DFT results

When La3 O7 Pt2 (I4/mmm) is calculated with r2SCAN+rVV10, the unit cell volume is 336.0 Å³ and the number of atoms in the cell is 24. We ran r2SCAN+D3(BJ) on antimony trifluoride (Ama2) and found that its unit cell volume is 254.0 Å³ and its number of atoms in the cell is 16. We ran DFT (PBEsol) on Sr2RuSnO6 (P4/mmm) and found that its volume of the conventional unit cell (Z = 1) is 126.7 Å³ and its volume per atom is 12.67 Å³. We ran HISS+SOC on Nb6NiPt (Pm-3) and found that its volume of the unit cell (Z = 1) is 132.6 Å³. When Ag2 Ni2 Sn3 (Amm2) is calculated with DFT (PBEsol), the volume of the unit cell (Z = 2) is 259.8 Å³. We ran DFT (PBEsol) on Sc2Sn3 (Immm) and found that its unit cell volume is 236.3 Å³ and its number of formula units Z is 2. We ran DFT (PBEsol) on Al1 N2 Sc1 (R3m) and found that its cell volume (hexagonal axes) is 147.9 Å³ and its number of formula units Z is 3. When Bi2 Li2 O4 Se2 Zr1 (I4/mmm) is calculated with r2SCAN+D3(BJ), the cell volume V (22 atoms) is 336.9 Å³. When wurtzite-derived Zn3MoN4 is calculated with DFT (r2SCAN), the cell volume V is 194.3 Å³ and the number of formula units Z is 2. When SbP (Fm-3m) is calculated with DFT (r2SCAN), the cell volume V (8 atoms) is 175.7 Å³. When Cd1 Cu2 Te4 Ti1 (I-42m) is calculated with N12, the cell volume V (16 atoms) is 455.5 Å³. When Ga3 P4 (Cm) is calculated with r2SCAN+rVV10, the volume of the unit cell (140 atoms) is 2815 Å³. We ran PET-MAD-S 1.6 (machine-learned potential) on ordered In0.25Ga0.75As (P3m1) and found that its unit cell volume is 193.9 Å³, its number of atoms in the cell is 8 and its volume per atom is 24.24 Å³. We ran DFT (PBEsol) on Ir1 Ni3 Y2 (R-3m) and found that its unit cell volume (hexagonal axes, Z = 3) is 277.6 Å³. When Cu2 Ge2 Mo1 Te5 (P-1) is calculated with r2SCAN+rVV10, the unit cell volume (80 atoms) is 2068 Å³ and the volume per atom is 25.85 Å³. When Ga1 Pd6 Sc1 (Cmmm) is calculated with DFT (r2SCAN), the unit cell volume is 243.2 Å³ and the number of atoms in the cell is 16.